Task: estimate the DFT (r2SCAN) result for Sr₄Nb₃O₁₀(PO₄) (P1).
Answer: effective mass of electrons 2.80 mₑ

Q: What does DFT (r2SCAN) give for SrTb₂O₄ (Pnma)?
A: The effective mass of electrons is 0.80 mₑ.

Task: estimate the TASK result for CaMgSi (F-43m).
Answer: effective mass of electrons 0.35 mₑ

Q: What does r²SCAN+U give for Ca₂CoVO₆ (P2₁/m)?
A: The effective mass of electrons is 3.20 mₑ.

Q: What does r²SCAN+rVV10 give for Li₂Tl₂NpSe₄ (C2/m)?
A: The effective mass of electrons is 7.90 mₑ.

Q: What does r²SCAN+rVV10 give for MgHg₃Se₄ (I4̄2m)?
A: The effective mass of electrons is 0.05 mₑ.

Q: What does hybrid DFT (HSE06) give for ZrPt₂S₅Se (Cm) (remark: doubtful)?
A: The effective mass of electrons is 0.69 mₑ.

Q: What does DFT (PBEsol) give for AlAsO4 (Cmmm)?
A: The effective mass of electrons is 0.30 mₑ.

Task: estimate the WC result for Na₂CdSTe (P3m1).
Answer: effective mass of electrons 0.12 mₑ

Q: What does DFT (r2SCAN) give for Sr₂Al₂O₅ (Immm)?
A: The effective mass of electrons is 0.50 mₑ.

Q: What does r²SCAN+rVV10 give for Li2BaGeSe3S (Cm)?
A: The effective mass of electrons is 0.42 mₑ.

Q: What does r²SCAN+D3(BJ) give for BaTiP₂O₈ (P3̄m1) (remark: doubtful)?
A: The effective mass of electrons is 1.27 mₑ.